Computed values

r2SCAN run on Rh2O3 (Pbca) finished: ε∞ (r2SCAN) = 14.47
r2SCAN run on Ba₃SiO₃ (P4/nbm) finished: ε∞ (r2SCAN) = 6.62
r2SCAN run on Ba₂Sr₂Ti₃GeO₁₂ (R3̄m) finished: ε∞ (r2SCAN) = 4.86
r2SCAN run on LiCu₃Te₂ (R3̄m) finished: ε∞ (r2SCAN) = 11.65
r2SCAN run on NaAuO₂ (C2/m) finished: ε∞ (r2SCAN) = 4.45
r2SCAN run on KNa₂P (Fm3̄m) finished: ε∞ (r2SCAN) = 5.75
r2SCAN run on Sr₃Sc₂O₅Cl₂ (I4/mmm) finished: ε∞ (r2SCAN) = 3.66
r2SCAN run on BaY₂Si₃O₁₀ (P2₁/m) finished: ε∞ (r2SCAN) = 3.05